Simulation summary

formula & space group & case & functional & remark & result \\
\hline
Sc4Sb2PS & P2/m, No. 10 & - & r2SCAN & metallic, and in good metals electrons carry most of the heat & Pugh ratio (K/G) 1.58; longitudinal speed of sound 5.76 km s⁻¹; shear wave velocity 3.37 km s⁻¹; average speed of sound 3.74 km s⁻¹; Debye temperature TD 400 K; theoretical minimum κL 0.90 W m-1 K-1 \\
ordered WGe0.75Si1.25 & Cm, No. 8 & biaxial ε∥ = +1.2%, (010) plane & r2SCAN & - & calculated bandgap energy 0.00 eV \\